DFT results

[r²SCAN+rVV10] WOBr4 (I4), (001) biaxial strain, ε = -1.5%: calculated electronic band gap = 1.23 eV
[HSE06] In3MoO7 (P2_1): calculated electronic band gap = 1.37 eV
[HSE06] Ga3BN4 (P-43m): calculated electronic band gap = 3.85 eV
[HSE06] In2Te2Se (Cc): calculated electronic band gap = 1.69 eV
[HSE06] RbBa2VF8 (P2/m): calculated electronic band gap = 3.70 eV
[HSE06] TlIr(SO4)2 (P-3): calculated electronic band gap = 4.33 eV
[HSEsol] BaAs2S4 (P2_1/c): calculated electronic band gap = 2.37 eV
[r2SCAN] Mg2VO4 (Cm): calculated electronic band gap = 0.16 eV
[DD-r²SCANH+SOC] C6H4BrN3 (Fdd2): calculated electronic band gap = 4.91 eV
[MS-B86bl] Na2TiF6 (P-31m), on the lattice of Na2ZrF6: calculated electronic band gap = 5.15 eV
[HSE06+D3] 2H-SnS2 (P-3m1), +2.4% shear strain between [1-100] and [11-20]: calculated electronic band gap = 2.31 eV; vs experiment: unstrained SnS2 (berndtite, P-3m1): band gap 2.1 eV
[HISS] hcp Ga: calculated electronic band gap = 0.00 eV; vs experiment: Ga (phase not stated): band gap 0 eV (a metal, no gap)
[HSE06] Mo3SCl7 (Cm): calculated electronic band gap = 2.89 eV
[HISS] Zr6Ti4AgAu (I4/mmm): calculated electronic band gap = 0.00 eV
[HISS+SOC] Sr2SbBr (I41/amd), (001) surface, 10.0 Å film: calculated electronic band gap = 1.85 eV
[HSE06+D3(BJ)] C26H12S8 (P-1) (remark: doubtful: the cell may not be fully relaxed): calculated electronic band gap = 2.11 eV
[r²SCAN+rVV10] Tl3La2BiSe6 (C2/m): calculated electronic band gap = 1.17 eV
[HSE06+D3] Al2O2(CO3) (Pca2_1): calculated electronic band gap = 7.71 eV
[HSE06] AlSiTe3 (C2/m), (001) biaxial strain, ε = +1.5%: calculated electronic band gap = 1.67 eV
[B1WC] AgTlTe (Pnma): calculated electronic band gap = 1.29 eV
[HSE06] Cs2HgBr (Cmcm): calculated electronic band gap = 0.00 eV
[HSE06] chalcopyrite ZnSiAs2 (I-42d), at 2 GPa: calculated electronic band gap = 1.74 eV; vs experiment: ZnSiAs2 (chalcopyrite, I-42d) at ambient pressure: band gap 1.74 eV (298 K, pseudodirect)
[HSE06] Ca4ScAsS4 (P4/nmm): calculated electronic band gap = 0.11 eV
[GW (G₀W₀@HSE06)] CuAgHgSiS4 (I-4): calculated electronic band gap = 1.43 eV
[MS-B86bl] MgMnSe2 (P4/mmm) (remark: not the ground state; doubtful: so small a gap may close between the k-points): calculated electronic band gap = 0.06 eV
[OFR2] CsKPbF6 (P3m1), (0001) biaxial strain, ε = -2%: calculated electronic band gap = 3.66 eV
[HSE06] Ba3Ta2S7 (Cmmm): calculated electronic band gap = 0.00 eV
[HSE06] NaTmZnS3 (R3m) (remark: 4f levels left out): calculated electronic band gap = 3.16 eV
[HSE06] Rb2NiF6 (Fm-3m): calculated electronic band gap = 4.68 eV
[r2SCAN] La7AsN5 (Cmcm): calculated electronic band gap = 0.00 eV
[PBEsol] GeS2 (I-42d), +1.5% uniaxial strain parallel to [001]: calculated electronic band gap = 2.32 eV; vs experiment: unstrained GeS2 (phase not stated): band gap 3.4 eV
[r2SCAN] CsCuHgF6 (Imma): calculated electronic band gap = 1.03 eV